Computed values

compound & symmetry & case & theory & remark & lattice thermal conductivity in its best direction at 300 K by the Boltzmann equation in r2SCAN [W/(m K)] & mean lattice thermal conductivity with one isotope of each element at 300 K by the Boltzmann equation in r2SCAN [W/(m K)] & lattice thermal conductivity along a at 300 K by the Boltzmann equation in r2SCAN [W/(m K)] & lattice thermal conductivity along b at 300 K by the Boltzmann equation in r2SCAN [W/(m K)] & lattice thermal conductivity along c at 300 K by the Boltzmann equation in r2SCAN [W/(m K)] \\
\hline
nickel thiophosphate & C2/m & temperature: 300 & r²SCAN+rVV10 & without scattering by spins & 13.59 & 9.44 & 13.58 & 12.15 & 3.19 \\